DFT results

When VFe3 (space group Pm-3m) (+1% uniaxial strain along [111]) is calculated with CHGNet 0.3.0 (machine-learned potential), the V/N is 11 Å^3/atom. We ran r2SCAN+rVV10 on amorphous Zr50Bi39Nb11 oxide (remark: a learned potential made the glass) and found that its harmonic specific heat at 100 K is 0.153 J/g·K, its harmonic specific heat at 150 K is 0.221 J/g·K, its harmonic specific heat at 200 K is 0.273 J/g·K, its harmonic specific heat at 250 K is 0.310 J/g·K, its harmonic specific heat at 300 K is 0.337 J/g·K and its harmonic specific heat at 400 K is 0.370 J/g·K. We ran r2SCAN+U on tetragonal Mg30MnTiO32 (space group P4/mmm) and found that its n-type DOS effective mass is 0.26 m₀, its effective conduction band density of states (300 K) is 3.3e+18 per cm³, its energy separation to the next conduction band of the same spin is 0.42 eV, its energy distance to the bottom of the conduction band of opposite spin is 0.04 eV, its hole density-of-states effective mass is 18 m₀ and its effective valence band density of states (300 K) is 1.9e+21 per cm³. We ran HISS on orthorhombic MoVC (space group Cmmm) and found that its electronic density of states near the Fermi level (within about 0.2 eV) is 0.537 states/eV per atom. We ran r2SCAN on tetragonal Ir3Ga2Al (space group P4/mmm) and found that its colour parameter L* is 73, its a* value is 2, its b* (CIELAB color) is 3 and its C*ab is 4. When tetragonal TaTe4 (space group P4/ncc) is calculated with r2SCAN, the formation energy is -0.3 eV atom⁻¹. We ran PBEsol on hexagonal ZrMn6GaSi5 (space group P-6m2) and found that its Hill shear modulus is 123.2 GPa, its aggregate Young's modulus Y (VRH) is 297.4 GPa, its single-crystal elastic constant C11 is 311.2 GPa, its single-crystal elastic constant C12 is 83.60 GPa, its single-crystal elastic constant C13 is 81.47 GPa and its single-crystal elastic constant C33 is 423.8 GPa. When orthorhombic InNbB2O6 (space group Pmn21) is calculated with r2SCAN, the refractive index na (E ∥ a) is 2.010, the refractive index for light polarized along the b axis is 1.995 and the nc is 1.961. When tetragonal Fr2PdBr5 (space group P4/mmm) is calculated with r2SCAN+rVV10, the energy separation to the next valence band of the same spin is 0.93 eV. We ran HSE06 on rhombohedral ZnIn2SnO6 (space group R3) (-1.2% uniaxial strain along [0001]) and found that its computed minimum direct energy gap is 3.027 eV. When a vacant Cu site in tetragonal SrCu2O4 (space group I41/a) is calculated with r2SCAN with HSE06 band edges (remark: further charges may be stable), the zero-phonon energy for electron capture at a centre of charge +2 is 1.57 eV, the dFC (electron capture, initial charge state +2) is 0.14 eV, the average phonon energy for electron capture in charge state +2 is 46 meV, the lower limit on the Huang–Rhys factor for electron capture by a center of charge +2 is 3.0, the classical energy barrier to non-radiative electron capture by the defect in charge state +2 is 3.60 eV and the luminescence peak if a centre of charge +2 captures an electron radiatively is 1.43 eV. When Ta3Cr4 (space group I4/mmm) is calculated with MACE-MPA-0 (machine-learned potential), the Hill shear modulus is 86.52 GPa, the aggregate Young's modulus Y (VRH) is 231.1 GPa, the single-crystal elastic constant C11 is 430.7 GPa, the single-crystal elastic constant C12 is 140.8 GPa, the single-crystal elastic constant C13 is 144.0 GPa and the single-crystal elastic constant C33 is 392.1 GPa. When monoclinic IrPtAg2Cu6 (space group Pm) is calculated with r2SCAN (remark: doubtful), the PtAgCu3–IrAgCu3 mixing energy (R3m endmembers as reference) is 2.737 meV per atom. We ran r2SCAN+rVV10 with HSE06 band edges on P-4m2 Si3Ge(112) [diamond structure (110)] on Fm-3m Mg2Si(110) and found that its valence band offset (Si3Ge relative to Mg2Si) is 0.05 eV and its conduction band offset (Si3Ge relative to Mg2Si) is 0.34 eV. When Li2ZnW2O8 (space group P-1) is calculated with r2SCAN shifted to the HSE06 gap, the direct-transition absorption onset at α = 1 × 10⁴ cm⁻¹ is 5.17 eV, the computed absorption onset energy minus bandgap is 0.30 eV, the direct-transition absorption onset at α = 10 × 10⁴ cm⁻¹ is 5.35 eV, the direct optical absorption coefficient α at λ = 589 nm is 0.00 per μm and the limiting efficiency of a 0.5-micrometre-thick solar cell based on the direct absorption spectrum is 0.0 %. We ran r2SCAN+rVV10 on orthorhombic CsH (space group Cmcm) and found that its effective hole mass along the crystallographic c axis is 0.63 m₀, its hole effective mass along b is 1.0 m₀ and its m*h,a is 1.4 m₀. When M-YTaO4 is calculated with PBEsol, the incompressibility is 164 GPa. When YCu2Ga (space group Fm-3m) is calculated with LDA, the calculated density is 7.70 g/cm^3, the energy relative to competing phases is 96 meV per atom and the Fermi-level density of states is 0.32 per eV per atom. When the perovskite YScO3 (100)/pyrochlore La2Zr2O7 (110) interface is calculated with r2SCAN+rVV10, the work of separation (WoS) is 1.15 J/m², the shortest nearest-neighbour distance across the interface is 2.15 angstrom and the interface dipole is 0.154 eV. We ran r2SCAN+rVV10 on monoclinic Sr2LaYS4 (space group P2/m) and found that its N(EF) is 0.38 per eV per atom. When Rb2LiCoF6 (space group Immm) is calculated with r2SCAN+U, the computed VBM–CBM gap is 2.4 eV. We ran r2SCAN on orthorhombic Ag2Se (space group Cmcm) and found that its calculated density is 8.48 g/cm^3. As measured, Ag2Se (P212121) has a density of 8.216 g/cm³ (288 K). When Au2Zn2Al (space group Pmmn) is calculated with r2SCAN, the shear modulus G is 16.6 GPa, the Young's modulus is 47.3 GPa, the Poisson's ratio (μ) is 0.43, the calculated density is 10.6 g/cm^3, the inverse volume compressibility is 106 GPa and the universal elastic anisotropy (AU) is 1.7. We ran r2SCAN+rVV10 on Fr2KAmCl6 (space group Fm-3m) and found that its net spin moment is 0.6 μ_B/atom. When rhombohedral GaAlAsP (space group R3m) is calculated with r2SCAN (remark: signs depend on the cell's orientation), the electronic part of the linear electro-optic coefficient r22 is -1.75 pm/V, the electronic part of the linear electro-optic coefficient r33 is 1.76 pm/V, the electronic part of the linear electro-optic coefficient r13 is -1.33 pm/V and the electronic part of the linear electro-optic coefficient r51 is -1.32 pm/V. We ran r2SCAN+rVV10 on tetragonal MgCdSn2P4 (space group I-4) and found that its shear modulus G is 29.9 GPa, its Young's modulus is 77.8 GPa, its Poisson's ratio (μ) is 0.30, its calculated density is 4.14 g/cm^3, its inverse volume compressibility is 65.9 GPa and its universal elastic anisotropy (AU) is 0.77. When orthorhombic Cr3Mn3B4 (space group Amm2) is calculated with r2SCAN, the incompressibility is 231 GPa. We ran r2SCAN on monoclinic La3Pd4Zn2 (space group C2/m) and found that its ε″ (interband, 0.5 eV) is 77, its ε″ (interband, 0.75 eV) is 49, its ε″ (interband, 1 eV) is 35, its ε″ (interband, 1.25 eV) is 26, its ε″ (interband, 1.5 eV) is 20 and its ε″ (interband, 2 eV) is 11. When monoclinic Sc2Fe7 (space group C2/m) is calculated with PBEsol+DMFT, the maximum long-time d-shell magnetic moment in the paramagnetic phase is 1.457 Bohr magnetons, the max. d-shell μ_inst is 2.207 Bohr magnetons and the QP mass enhancement is 2.874. We ran r2SCAN+rVV10 on monoclinic K2Cu2NpTe4 (space group C2/m) and found that its mean atoms-in-molecules (AIM) charge on K is 0.79 e, its mean atoms-in-molecules (AIM) charge on Cu is 0.21 e, its mean atoms-in-molecules (AIM) charge on Np is 1.67 e and its mean atoms-in-molecules (AIM) charge on Te is -0.92 e. We ran r2SCAN on ScTaSn (space group P4/nmm) and found that its interband ε2 averaged over 800–2500 nm is 23. When TaNb3BiN3 (space group Cm) is calculated with optB88-vdW, the electronic density of states near the Fermi level (within about 0.2 eV) is 0.353 states/eV per atom.